We ran DFT (r2SCAN) on Pt4SeS3 (P-4m2) and found that its high-frequency dielectric constant is 13.19, its lowest optic-mode frequency ω_opt,min is 31 cm^-1, its highest optical phonon frequency for q → 0 including the nonanalytic term is 460 cm^-1, its refractive index for light polarised along the slowest principal axis is 4.13 and its average Born effective charge of Pt is -0.64 e.
When Ca3ScRhO6 (R-3c) is calculated with hybrid DFT (HSE06), the high-frequency dielectric constant is 4.20, the optical refractive index is 2.05, the birefringence Δn is 0.212, the sub-bandgap reflectance is 0.118 and the electronic polarizability is 16.4 Å³ per formula unit.
When Sr6CdZr(BO3)6 (R-3) is calculated with DFT (r2SCAN), the high-frequency dielectric constant is 3.14, the ionic part of the relative permittivity is 9.00, the optical refractive index is 1.77, the birefringence Δn is 0.042, the sub-bandgap reflectance is 0.078 and the electronic polarizability is 40.2 Å³ per formula unit.
When BaGeO3 (P-62m) is calculated with DFT (r2SCAN), the high-frequency dielectric constant is 3.01, the ionic part of the relative permittivity is 5.92, the optical refractive index is 1.74, the birefringence Δn is 0.101, the sub-bandgap reflectance is 0.072 and the electronic polarizability is 8.63 Å³ per formula unit. As measured, BaGeO3 (hexagonal) has a refractive index of 1.726 (at 589 nm, greatest principal value).